Computed values

When LaCoIrO6 (P312) is calculated with r2SCAN+U, the magnetic moment is 0.00 μB/formula unit. When orthorhombic CrMnNaO4 (No. 74) is calculated with r2SCAN+U, the magnetic moment is 6.00 μB/formula unit. When trigonal Se2Te4V3 (No. 156) is calculated with r2SCAN+D3(BJ) (remark: other calculations of this phase find no net moment), the magnetic moment is 3.06 μB/formula unit. We ran r²SCAN on orthorhombic O3PbSn (No. 74) and found that its magnetic moment is 0.00 μB/formula unit. When tetragonal Ba2HoO6Ta (No. 87) is calculated with HSE (remark: other calculations of this phase find no net moment), the magnetic moment is 4.0 μB/formula unit. When tetragonal Ba4F6O (No. 137) is calculated with r²SCAN, the magnetic moment is 0.00 μB/formula unit. We ran r²SCAN on rhombohedral K2NiO6Se2 (No. 166) and found that its magnetic moment is 0.00 μB/formula unit. We ran r²SCAN on Ba5Ge3 (I4/mcm) and found that its magnetic moment is 0.00 μB/formula unit. We ran r2SCAN+D4 on 1T-TaTe2 (No. 164) and found that its magnetic moment is 0.00 μB/formula unit. When hexagonal Co4FePd (No. 191) is calculated with mBEEF (remark: another spin order may be lower), the magnetic moment is 10.56 μB/formula unit. We ran r²SCAN on monoclinic Ba3LaLiN6Si2 (No. 9) and found that its magnetic moment is 0.00 μB/formula unit. When Cs2K4HgS3 (R3m) is calculated with r2SCAN+rVV10, the magnetic moment is 0.00 μB/formula unit. When Li2Y2CdTe5 (P3m1) is calculated with HSE, the magnetic moment is 0.00 μB/formula unit. We ran TASK on orthorhombic BiClMnS2 (No. 62) (remark: not the ground state) and found that its magnetic moment is 5.0 μB/formula unit. We ran r²SCAN on orthorhombic Pd3V2 (No. 63) and found that its magnetic moment is 0.00 μB/formula unit. When trigonal Re3ThW3Zr2 (No. 164) is calculated with r²SCAN, the magnetic moment is 0.00 μB/formula unit. When cubic HZr2 (No. 224) is calculated with GGA-PBEsol, the magnetic moment is 0.00 μB/formula unit. When Fe2Co3PdNi2 (Cmmm) is calculated with HISS (remark: another spin order may be lower), the magnetic moment is 14.05 μB/formula unit. When double perovskite LaMgNaO6Te is calculated with r²SCAN, the magnetic moment is 0.00 μB/formula unit. We ran GGA-PBEsol on tetragonal Fe3Pd5Pt2 (No. 123) (remark: another spin order may be lower) and found that its magnetic moment is 10.86 μB/formula unit. When Li4NiF7 (F-43m) is calculated with GGA-PBE (remark: doubtful; another spin order may be lower), the magnetic moment is 1.00 μB/formula unit. When Bi4O7 (P-1) is calculated with r2SCAN+rVV10, the magnetic moment is 0.00 μB/formula unit. When fresnoite (Ba2O8Si2Ti) is calculated with r²SCAN, the magnetic moment is 0.00 μB/formula unit. We ran r2SCAN+rVV10 on triclinic C10H14Cl2MnN2O2 (No. 2) and found that its magnetic moment is 0.00 μB/formula unit.